First-principles data

compound	symmetry	case	theory	theoretical band gap [eV]	experiment
Ba₃Y₄Te₈	#12	-	HSE	0.00	-
BaCrO4	I41/a	-0.5% uniaxial strain along [100]	HSE	3.90	unstrained BaCrO4 (Pnma): band gap 2.6 eV